formula; symmetry; theory; remark; undoped Seebeck coefficient at room temperature in the density-of-states scattering model [μV K⁻¹]; undoped Seebeck coefficient at 600 K in the density-of-states scattering model [μV K⁻¹]; undoped Seebeck coefficient at 900 K in the density-of-states scattering model [μV K⁻¹]
Ca6Si2O; Fm-3m; r²SCAN+SOC; The undoped crystal's own electrons and holes change the coefficient by 10 μV/K or more up to 10¹⁹ per cm³ at 600 K and up to 10²⁰ at 900 K, and the second set's often at heavier doping and lower temperature too. Those values, of which some even have their sign reversed, hang on the gap, and on giving electrons and holes the same relaxation time. r2SCAN usually makes a gap too narrow. HSE06 gives these bands a gap of 0.73 eV; -716; -334; -215